Computed values

BaZnGe in Cmcm by HISS => unit cell volume (Z = 4) 332.3 Å³, volume per atom 27.70 Å³